First-principles data

Calculations on potassium nickel(IV) periodate (KNiIO6) (P312) (absolute temperature 300 K) with DFT-r2SCAN yield a median group velocity vg of the heat carriers in the direction of maximum thermal conductivity of 2.6 km/s and a median phonon lifetime (heat-carrying modes, κ_max direction) of 8.6 ps.
With DFT-r2SCAN, we obtain for high-temperature barium metasilicate (absolute temperature 300 K) a median group velocity vg of the heat carriers in the most thermally resistive direction of 1.5 km/s.
With r²SCAN+rVV10, we obtain for Sn2Se3S (Pm) (absolute temperature 600 K) a median group velocity vg of the heat carriers in the most thermally resistive direction of 1.3 km/s and a κ-weighted median phonon lifetime for transport along the least conductive direction of 35 ps.